{"compound": "strontium polonide (SrPo)", "space_group": "Fm3̄m", "system": "temperature: 300", "method": "Boltzmann equation in PET-MAD, on a structure that the potential relaxed and DFT didn't", "coherence (tunnelling) conductivity normalised to total κ_L at 300 K (BTE, MLIP force constants) [%]": 1.00, "fraction of the scattering of heat-carrying phonons arising from four-phonon (4ph) processes at 300 K in a Boltzmann transport calculation with a machine learning interatomic potential (MLIP) [%]": 14.0, "phonon mean-free-path at a normalised accumulated thermal conductivity of 0.5 at 300 K (Peierls–Boltzmann equation, ML interatomic potential) [nm]": 27.1, "lattice thermal conductivity along the a axis at 300 K from the Boltzmann transport equation with a machine learning interatomic potential [W/m·K]": 6.02, "κ_lat along the b axis at 300 K from the phonon Boltzmann equation with a machine-learned potential [W/m·K]": 6.02, "κ_L along c at 300 K (MLIP-BTE) [W/m·K]": 6.02}
{"compound": "lead aluminate (PbAl₂O₄)", "space_group": "Ama2", "system": "temperature: 300", "method": "Boltzmann equation in PET-MAD, on a structure that the potential relaxed and DFT didn't", "coherence (tunnelling) conductivity normalised to total κ_L at 300 K (BTE, MLIP force constants) [%]": 15.26, "fraction of the scattering of heat-carrying phonons arising from four-phonon (4ph) processes at 300 K in a Boltzmann transport calculation with a machine learning interatomic potential (MLIP) [%]": 17.9, "phonon mean-free-path at a normalised accumulated thermal conductivity of 0.5 at 300 K (Peierls–Boltzmann equation, ML interatomic potential) [nm]": 2.9, "lattice thermal conductivity along the a axis at 300 K from the Boltzmann transport equation with a machine learning interatomic potential [W/m·K]": 1.99, "κ_lat along the b axis at 300 K from the phonon Boltzmann equation with a machine-learned potential [W/m·K]": 3.13, "κ_L along c at 300 K (MLIP-BTE) [W/m·K]": 2.04}
{"compound": "RbNaAl₂Bi₃Sb₅", "space_group": "Pmn2₁", "system": "temperature: 300", "method": "Boltzmann equation in PET-MAD, on a structure that the potential relaxed and DFT didn't", "coherence (tunnelling) conductivity normalised to total κ_L at 300 K (BTE, MLIP force constants) [%]": 13.32, "fraction of the scattering of heat-carrying phonons arising from four-phonon (4ph) processes at 300 K in a Boltzmann transport calculation with a machine learning interatomic potential (MLIP) [%]": 16.6, "phonon mean-free-path at a normalised accumulated thermal conductivity of 0.5 at 300 K (Peierls–Boltzmann equation, ML interatomic potential) [nm]": 8.7, "lattice thermal conductivity along the a axis at 300 K from the Boltzmann transport equation with a machine learning interatomic potential [W/m·K]": 1.17, "κ_lat along the b axis at 300 K from the phonon Boltzmann equation with a machine-learned potential [W/m·K]": 0.33, "κ_L along c at 300 K (MLIP-BTE) [W/m·K]": 0.32}
{"compound": "Cd₂Ga₄SnGeP₈", "space_group": "P4̄2m", "system": "temperature: 300", "method": "Boltzmann equation in PET-MAD, on a structure that the potential relaxed and DFT didn't", "coherence (tunnelling) conductivity normalised to total κ_L at 300 K (BTE, MLIP force constants) [%]": 0.60, "fraction of the scattering of heat-carrying phonons arising from four-phonon (4ph) processes at 300 K in a Boltzmann transport calculation with a machine learning interatomic potential (MLIP) [%]": 17.3, "phonon mean-free-path at a normalised accumulated thermal conductivity of 0.5 at 300 K (Peierls–Boltzmann equation, ML interatomic potential) [nm]": 246.5, "lattice thermal conductivity along the a axis at 300 K from the Boltzmann transport equation with a machine learning interatomic potential [W/m·K]": 21.62, "κ_lat along the b axis at 300 K from the phonon Boltzmann equation with a machine-learned potential [W/m·K]": 21.62, "κ_L along c at 300 K (MLIP-BTE) [W/m·K]": 18.20}
{"compound": "Ca₂Ti₃O₈", "space_group": "C2/m", "system": "temperature: 300", "method": "Boltzmann equation in PET-MAD, on a structure that the potential relaxed and DFT didn't", "coherence (tunnelling) conductivity normalised to total κ_L at 300 K (BTE, MLIP force constants) [%]": 24.51, "fraction of the scattering of heat-carrying phonons arising from four-phonon (4ph) processes at 300 K in a Boltzmann transport calculation with a machine learning interatomic potential (MLIP) [%]": 15.8, "phonon mean-free-path at a normalised accumulated thermal conductivity of 0.5 at 300 K (Peierls–Boltzmann equation, ML interatomic potential) [nm]": 12.7, "lattice thermal conductivity along the a axis at 300 K from the Boltzmann transport equation with a machine learning interatomic potential [W/m·K]": 2.92, "κ_lat along the b axis at 300 K from the phonon Boltzmann equation with a machine-learned potential [W/m·K]": 3.74, "κ_L along c at 300 K (MLIP-BTE) [W/m·K]": 3.93}
{"compound": "Au2Sb2TeSe", "space_group": "P21/c", "system": "temperature: 300", "method": "Boltzmann equation in PET-MAD, on a structure that the potential relaxed and DFT didn't", "coherence (tunnelling) conductivity normalised to total κ_L at 300 K (BTE, MLIP force constants) [%]": 8.62, "fraction of the scattering of heat-carrying phonons arising from four-phonon (4ph) processes at 300 K in a Boltzmann transport calculation with a machine learning interatomic potential (MLIP) [%]": 12.5, "phonon mean-free-path at a normalised accumulated thermal conductivity of 0.5 at 300 K (Peierls–Boltzmann equation, ML interatomic potential) [nm]": 22.4, "lattice thermal conductivity along the a axis at 300 K from the Boltzmann transport equation with a machine learning interatomic potential [W/m·K]": 1.52, "κ_lat along the b axis at 300 K from the phonon Boltzmann equation with a machine-learned potential [W/m·K]": 0.63, "κ_L along c at 300 K (MLIP-BTE) [W/m·K]": 1.81}
{"compound": "CuIn₂PS₂", "space_group": "Cmc2₁", "system": "temperature: 300", "method": "Boltzmann equation in PET-MAD, on a structure that the potential relaxed and DFT didn't", "coherence (tunnelling) conductivity normalised to total κ_L at 300 K (BTE, MLIP force constants) [%]": 2.14, "fraction of the scattering of heat-carrying phonons arising from four-phonon (4ph) processes at 300 K in a Boltzmann transport calculation with a machine learning interatomic potential (MLIP) [%]": 15.9, "phonon mean-free-path at a normalised accumulated thermal conductivity of 0.5 at 300 K (Peierls–Boltzmann equation, ML interatomic potential) [nm]": 149.5, "lattice thermal conductivity along the a axis at 300 K from the Boltzmann transport equation with a machine learning interatomic potential [W/m·K]": 6.23, "κ_lat along the b axis at 300 K from the phonon Boltzmann equation with a machine-learned potential [W/m·K]": 4.97, "κ_L along c at 300 K (MLIP-BTE) [W/m·K]": 7.13}
{"compound": "NaMgAlAs₂", "space_group": "P3m1", "system": "temperature: 300", "method": "Boltzmann equation in PET-MAD, on a structure that the potential relaxed and DFT didn't", "coherence (tunnelling) conductivity normalised to total κ_L at 300 K (BTE, MLIP force constants) [%]": 2.21, "fraction of the scattering of heat-carrying phonons arising from four-phonon (4ph) processes at 300 K in a Boltzmann transport calculation with a machine learning interatomic potential (MLIP) [%]": 12.1, "phonon mean-free-path at a normalised accumulated thermal conductivity of 0.5 at 300 K (Peierls–Boltzmann equation, ML interatomic potential) [nm]": 18.7, "lattice thermal conductivity along the a axis at 300 K from the Boltzmann transport equation with a machine learning interatomic potential [W/m·K]": 5.09, "κ_lat along the b axis at 300 K from the phonon Boltzmann equation with a machine-learned potential [W/m·K]": 5.09, "κ_L along c at 300 K (MLIP-BTE) [W/m·K]": 1.09}